Calculated properties

r2SCAN gives Ca3Ir4Sn4 (I-43m) a formation energy of -0.56 eV per atom.

r2SCAN predicts that trigonal In<sub>3</sub>Sc<sub>9</sub>O<sub>2</sub> (#164) has a formation energy of -1.25 eV per atom.